DFT results

hexagonal Ti4GeSiN2 (#187)
functional: r2SCAN
unscreened Drude plasma energy: 5.02 eV
minimum principal-axis bare plasma energy ħω_p,min: 2.99 eV
lowest plasmon energy: 16.30 eV
solar-weighted absorptance of an optically thick sample: 41 %
VLT (10 nm film): 22 %
energy width ΔE of the hyperbolic window: 0.00 eV

hexagonal Mg2Zn (#189)
functional: r2SCAN
unscreened Drude plasma energy: 5.85 eV
minimum principal-axis bare plasma energy ħω_p,min: 5.59 eV
lowest plasmon energy: 11.46 eV
localized surface plasmon resonance quality factor −ε_1/ε_2 at 633 nm: 1.7
solar-weighted absorptance of an optically thick sample: 17 %
VLT (10 nm film): 15 %

orthorhombic Sc4RhGe8 (#25)
functional: r2SCAN
unscreened Drude plasma energy: 3.82 eV
minimum principal-axis bare plasma energy ħω_p,min: 2.15 eV
lowest plasmon energy: 16.57 eV
solar-weighted absorptance of an optically thick sample: 39 %
VLT (10 nm film): 22 %
energy width ΔE of the hyperbolic window: 0.00 eV

Ho3WB7 (Cmcm)
functional: r2SCAN
unscreened Drude plasma energy: 1.65 eV
minimum principal-axis bare plasma energy ħω_p,min: 1.48 eV
lowest plasmon energy: 19.34 eV
solar-weighted absorptance of an optically thick sample: 53 %
VLT (10 nm film): 31 %
energy width ΔE of the hyperbolic window: 0.00 eV

C40 tantalum disilicide (#181)
functional: r2SCAN
unscreened Drude plasma energy: 3.65 eV
minimum principal-axis bare plasma energy ħω_p,min: 3.34 eV
lowest plasmon energy: 21.19 eV
solar-weighted absorptance of an optically thick sample: 50 %
VLT (10 nm film): 19 %
energy width ΔE of the hyperbolic window: 0.00 eV
experiment: plasma energy 2.7 eV (optical)

tetragonal Fe2MnGa (#123)
functional: r2SCAN
unscreened Drude plasma energy: 3.58 eV
minimum principal-axis bare plasma energy ħω_p,min: 3.22 eV
lowest plasmon energy: 18.09 eV
localized surface plasmon resonance quality factor −ε_1/ε_2 at 633 nm: 0.23
solar-weighted absorptance of an optically thick sample: 38 %
VLT (10 nm film): 22 %

rhombohedral Hf2AlC (#166)
functional: r2SCAN
unscreened Drude plasma energy: 4.28 eV
minimum principal-axis bare plasma energy ħω_p,min: 2.31 eV
lowest plasmon energy: 17.77 eV
solar-weighted absorptance of an optically thick sample: 48 %
VLT (10 nm film): 25 %
energy width ΔE of the hyperbolic window: 0.00 eV

LaBi2O4Te (P4/mmm)
functional: r2SCAN
unscreened Drude plasma energy: 2.94 eV
minimum principal-axis bare plasma energy ħω_p,min: 0.20 eV
lowest plasmon energy: 9.06 eV
solar-weighted absorptance of an optically thick sample: 71 %
VLT (10 nm film): 87 %
energy width ΔE of the hyperbolic window: 0.75 eV

Ba3Pd2Sb3 (Cmcm)
functional: r²SCAN+rVV10
unscreened Drude plasma energy: 1.99 eV
minimum principal-axis bare plasma energy ħω_p,min: 0.45 eV
lowest plasmon energy: 11.30 eV
solar-weighted absorptance of an optically thick sample: 60 %
VLT (10 nm film): 35 %
energy width ΔE of the hyperbolic window: 0.51 eV

CaYRu2Si2 (P4mm)
functional: r2SCAN
unscreened Drude plasma energy: 2.84 eV
minimum principal-axis bare plasma energy ħω_p,min: 2.18 eV
lowest plasmon energy: 16.75 eV
solar-weighted absorptance of an optically thick sample: 52 %
VLT (10 nm film): 30 %
energy width ΔE of the hyperbolic window: 0.00 eV

cubic InNb4S8 (#216)
functional: r2SCAN
unscreened Drude plasma energy: 1.10 eV
lowest plasmon energy: 0.53 eV
photon-energy span of the clear window above the plasmon: 0.00 eV
solar-weighted absorptance of an optically thick sample: 69 %
VLT (10 nm film): 46 %
average interband ε₂ between 800 and 2500 nm: 4.3

orthorhombic Pd6PtGe (#65)
functional: r2SCAN
unscreened Drude plasma energy: 3.98 eV
minimum principal-axis bare plasma energy ħω_p,min: 3.72 eV
localized surface plasmon resonance quality factor −ε_1/ε_2 at 633 nm: 0.41
solar-weighted absorptance of an optically thick sample: 33 %
VLT (10 nm film): 23 %
energy width ΔE of the hyperbolic window: 0.00 eV

Cu2HfIn (P63/mmc)
functional: r2SCAN
unscreened Drude plasma energy: 3.79 eV
minimum principal-axis bare plasma energy ħω_p,min: 3.59 eV
lowest plasmon energy: 13.66 eV
solar-weighted absorptance of an optically thick sample: 48 %
VLT (10 nm film): 19 %
energy width ΔE of the hyperbolic window: 0.00 eV

orthorhombic La4SbSe2S (#74)
functional: r²SCAN+rVV10
unscreened Drude plasma energy: 3.09 eV
minimum principal-axis bare plasma energy ħω_p,min: 3.01 eV
lowest plasmon energy: 11.32 eV
solar-weighted absorptance of an optically thick sample: 55 %
VLT (10 nm film): 65 %
energy width ΔE of the hyperbolic window: 0.00 eV

hexagonal La2Cu3Al (#194)
functional: r2SCAN
unscreened Drude plasma energy: 3.64 eV
minimum principal-axis bare plasma energy ħω_p,min: 3.53 eV
lowest plasmon energy: 12.00 eV
localized surface plasmon resonance quality factor −ε_1/ε_2 at 633 nm: 0.26
solar-weighted absorptance of an optically thick sample: 36 %
VLT (10 nm film): 18 %

Ta2NiSi2 (C2/m)
functional: r2SCAN
unscreened Drude plasma energy: 2.30 eV
minimum principal-axis bare plasma energy ħω_p,min: 2.15 eV
lowest plasmon energy: 21.15 eV
solar-weighted absorptance of an optically thick sample: 46 %
VLT (10 nm film): 23 %
energy width ΔE of the hyperbolic window: 0.00 eV